DFT results

crystal & space group & theory & remark & result \\
\hline
ordered Sn0.25Si0.75O2 & C2, no. 5 & GGA-PBE & - & unit cell volume 389.8 Å³; number of atoms in the cell 24 \\
AlCoRhNi & Pmmm, no. 47 & MS-PBEl & - & volume of the conventional unit cell (Z = 1) 49.28 Å³; volume per atom 12.32 Å³ \\
Ti2Mo5 & R-3m, no. 166 & EAM (force field) & - & conventional cell volume (hexagonal axes) 339.1 Å³; number of atoms in the cell 21; volume per atom 16.15 Å³ \\
NbTe2 & Pa-3, no. 205 & PET-OMat-S (machine-learned potential) & - & unit cell volume 332.5 Å³; number of atoms in the cell 12; volume per atom 27.71 Å³ \\
KYGa2Sb2 & Pmm2, no. 25 & SevenNet-l3i5 (machine-learned potential) & doubtful: it relaxed to a cell whose proportions differ from the given one's by over 8% & cell volume (Z = 1) 180.0 Å³ \\
MoB & I41/amd, no. 141 & r²SCAN & - & unit cell volume 164.7 Å³; number of atoms in the cell 16; volume per atom 10.29 Å³ \\
HgS & C2/c & r2SCAN+rVV10 & - & unit cell volume 194.6 Å³; number of atoms in the cell 8 \\
wurtzite HgTe & P63mc, no. 186 & BLYP & - & volume of the conventional unit cell (4 atoms) 160.9 Å³; volume per atom 40.23 Å³ \\